Na3NdHo2Se6 (C2/m) was studied in r2SCAN+rVV10 shifted to the HSE06 gap, where its refractive index at 589 nm normal to the ab plane equals 2.41, its n (E ∥ a, λ = 589 nm) equals 2.59 and its refractive index n_b at 589 nm equals 2.59. Within r²SCAN, In2Ga2AsP3 (R3m) (at 0.5 GPa) is found to have a lowest optical phonon frequency at Γ (imaginary shown as negative) of 44.11 1/cm. C22H32N2NiO10 (P1) was studied in r2SCAN+rVV10, where its magnetization equals 0.042 T. Within MACE-MPA-0 (machine-learned potential), Hg2Mg2S3Se (R3m) (biaxial ε_∥ = -2%, (11-20) plane) is found to have a volume of 25.6 Å3/atom. AlF9K3Na2 (P-3m1) was studied in r²SCAN, where its interband imaginary permittivity ε″ at 0.5 eV equals 6.4, its interband imaginary permittivity ε″ at 0.75 eV equals 1.5, its interband imaginary permittivity ε″ at 1 eV equals 0.57, its interband imaginary permittivity ε″ at 1.25 eV equals 0.21, its interband imaginary permittivity ε″ at 1.5 eV equals 0.05 and its interband imaginary permittivity ε″ at 2 eV equals 0.01. Within r2SCAN+U, without spin-orbit coupling, at 300 K, MoO6Sc2 (P321) is found to have an electron density-of-states effective mass of 1.98 m₀ and a hole density-of-states effective mass of 11.74 m₀. Holes in MgGe2Se3 (Immm) was studied in HSE06 + SOC, where its largest ratio of power factor to scattering time at 300 K equals 15 ×10¹⁰ W/(m K² s), its largest ratio of power factor to scattering time at 600 K equals 44 ×10¹⁰ W/(m K² s) and its largest ratio of power factor to scattering time at 900 K equals 76 ×10¹⁰ W/(m K² s). Within rVV10, C2F4S2 (P21/c) (remark: doubtful) is found to have a volume of 15.0 Å3/atom. Nb3O24P6W (R3) was studied in r2SCAN+U, where its shear modulus G equals 39.2 GPa, its Young modulus equals 97.4 GPa, its lateral contraction ratio ν equals 0.24, its density equals 3.52 g/cc, its bulk modulus (K) equals 60.8 GPa and its universal anisotropic index equals 1.5. Within r2SCAN+rVV10, CsGdCl4 (P-1) is found to have an electron DOS mass m_de of 42 m₀, an electron effective density of states (Nc) at 300 K of 6.7e+21 cm⁻³, a spacing of the two lowest conduction bands in the spin channel of the CBM of 0.01 eV, an effective mass (holes) of 5.1 m₀, a hole DOS effective mass of 7.9 m₀ and an effective density of states at the valence band edge at 300 K of 5.6e+20 cm⁻³. Within r²SCAN, the 99Ru Mössbauer spectrum of AlCuRuSc (Pmmm) is found to have an isomer shift (IS) at the Ru site relative to Ru metal of -0.23 mm/s, a quadrupole coupling eQV_zz at the Ru site of 1.06 mm/s, an EFG V_zz (Ru) of 13.7 ×10²¹ V/m² and a Ru-site field-gradient asymmetry parameter of 0.04. Within r²SCAN, Nb4RuTa3 (P4/mmm) is found to have a tantalum 5d occupation number per atom of 3.9, a barycentre of the filled part of the Ta 5d band referenced to the Fermi energy of -1.75 eV, a niobium 4d occupation number per atom of 4.2, a barycentre of the filled part of the Nb 4d band referenced to the Fermi energy of -2.04 eV, a ruthenium 4d occupation number per atom of 7.3 and a barycentre of the filled part of the Ru 4d band referenced to the Fermi energy of -2.97 eV.